Simulation summary

Task: estimate the MACE-MPA-0 (machine-learned potential) result for neutral antisite Sb on the Ni sublattice (Sb(Ni)) (site 1 of 2) in hexagonal Ni6InSb (P-6m2) (24-atom cell, from the pure elements).
Answer: formation energy 1.27 eV

Q: What does TM give for a neutral missing Ag atom (v(Ag)) (site 1 of 2) in tetragonal PdAu12Ag3 (P4/mmm) (32-atom cell, from the pure elements) (remark: doubtful: it includes the strain energy of another functional's geometry)?
A: The formation energy is 1.20 eV.

Q: What does DFT-r2SCAN give for a neutral missing Sc atom (v(Sc)) (site 3 of 3) in tetragonal Sc6InAlN8 (P-42m) (32-atom cell, from the pure elements)?
A: The formation energy is 11.18 eV.

Task: estimate the DFT-HSE06 result for a neutral missing Te atom (v(Te)) (next to 3 Cd and 1 Hg) in monoclinic Cd3HgSe2Te2 (Pm) (32-atom cell, from the pure elements) (remark: doubtful: it includes the strain energy of another functional's geometry).
Answer: formation energy 1.87 eV

Task: estimate the DFT-r2SCAN result for a neutral missing Co atom (v(Co)) in cubic CoCuAl2 (Fm-3m) (32-atom cell, from the pure elements).
Answer: formation energy 0.55 eV

Task: estimate the DFT-HSE06 result for neutral interstitial Te (Te(i)) in tetragonal Pb4Se3Te (I4/mmm) (32-atom cell, from the pure elements) (remark: doubtful: it includes the strain energy of another functional's geometry).
Answer: formation energy 2.09 eV

Task: estimate the DFT-r2SCAN result for a neutral Nb vacancy in TiNbNi (Ima2) (24-atom cell, from the pure elements).
Answer: formation energy 2.59 eV

Q: What does DFT-r2SCAN give for a neutral missing Al atom (v(Al)) in trigonal Hf12Al4C9 (P-31m) (Al-rich)?
A: The formation energy is -2.20 eV.

Task: estimate the DFT-r2SCAN result for a neutral S vacancy in Cd5TeS4 (I-4m2) (S-rich).
Answer: formation energy 2.95 eV

Q: What does DFT (LDA) give for neutral antisite In on the Cu sublattice (In(Cu)) in cubic AgCu4In (F-43m) (24-atom cell, from the pure elements) (remark: doubtful: it includes the strain energy of another functional's geometry)?
A: The formation energy is -0.14 eV.

Task: estimate the DFT-r2SCAN result for a neutral N vacancy in Y3AlN (Pm-3m) (N-rich).
Answer: formation energy 5.00 eV

Task: estimate the r2SCAN+D4 result for a neutral missing Te atom (v(Te)) (site 3 of 4) in rhombohedral Sb4SSeTe4 (R3m) (40-atom cell, from the pure elements) (remark: doubtful: it includes the strain energy of another functional's geometry).
Answer: formation energy 1.69 eV